rhombohedral Y₃UGe₃ (R3c, rhombohedral) by r²SCAN => conventional cell volume (hexagonal axes, 42 atoms) 1050 Å³, volume per atom 24.99 Å³
Ca4ThGe3 (P-31m) by r²SCAN => volume of the conventional unit cell (16 atoms) 453.3 Å³
monoclinic Ir₂GeSi (P2₁, monoclinic) by SevenNet-l3i5 (machine-learned potential) => conventional cell volume 118.9 Å³, number of atoms in the cell 8, volume per atom 14.86 Å³
tetragonal CuIn₂AsSe₂ (I4̄m2, tetragonal) by GGA-PBEsol => volume of the conventional unit cell 305.2 Å³, number of atoms in the cell 12